{"formula": "amorphous SiO2", "case": "Se on O's site", "xc": "hybrid DFT (HSE06)", "remark": "this method missed its lab check; a learned potential made the glass; HSE06 spreads holes too much in silica", "standard deviation over sites of the vertical level above valence band (charge +2 to +1) [eV]": 0.42, "standard deviation over sites of the vertical level above valence band (charge +1 to 0) [eV]": 0.57, "standard deviation over sites of the vertical level above valence band (charge 0 to +1) [eV]": 0.14, "standard deviation over sites of the vertical level above valence band (charge -1 to 0) [eV]": 0.25}
{"formula": "amorphous AlN", "case": "interstitial Ag", "xc": "hybrid DFT (HSE06)", "remark": "this method missed its lab check in oxides; a learned potential made the glass; only 3 of 6 sites gave a value", "standard deviation over sites of the vertical level above valence band (charge 0 to +1) [eV]": 0.59, "standard deviation over sites of the vertical level above valence band (charge 0 to -1) [eV]": 0.57, "standard deviation over sites of the vertical level above valence band (charge -1 to 0) [eV]": 0.51}
{"formula": "non-crystalline zirconium-silicon-oxygen (16.7 at.% Zr, 16.7 at.% Si and 66.7 at.% O)", "case": "holes trapped by the film itself", "xc": "hybrid DFT (HSE06)", "remark": "this method missed its lab check; a learned potential made the glass", "standard deviation over sites of the vertical level above valence band (charge +1 to 0) [eV]": 0.25}